Formula & Symmetry & System & measured & Functional & Result \\
\hline
B$_{2}$AsSb & R3m, No. 160 & -3% uniaxial strain along [0001] & - & r2SCAN & m$_{e}$* 0.32 m_e \\
Bi2CuO4 & P21/c & - & Bi2CuO4 (kusachiite, P4/ncc): density = 8.64 g/cm³ (X-ray density) & r2SCAN & crystallographic density D$_{x}$ 8.72 g/cm3; cohesive energy of the solid 3.89 eV per atom \\
GaAl$_{2}$Cu$_{3}$O$_{6}$ & C2/m, No. 12 & - & - & PBEsol & static dielectric constant ε$_{0}$ 9.8 \\
Ca incorporated into Al$_{15}$Ga$_{21}$N$_{36}$ & - & - & - & HSE06 with charge correction, and PBE+U band edges corrected to HSE06 & E$_{t}$ − E$_{v}$ 1.002 eV \\
HfWN2 & P-6m2 & - & - & r2SCAN & lowest zone-center optical phonon frequency (negative if imaginary) 126.1 cm-1 \\
BeSO$_{4}$ (beryllium sulfate) & Cc, No. 9 & - & BeSO4 (I-4): density = 2.44 g/cm³ (298 K) & r2SCAN & crystallographic density D$_{x}$ 2.44 g/cm3; decomposition energy (negative if stable) 7 meV/atom; cohesive energy of the solid 4.99 eV per atom \\
WTaCsO$_{6}$ & Imma, No. 74 & - & - & r2SCAN & crystallographic density D$_{x}$ 7.03 g/cm3; cohesive energy of the solid 6.46 eV per atom \\
NaVO2 & I41/amd & - & - & r²SCAN+U & calculated E$_{g}$^dir 1.11 eV \\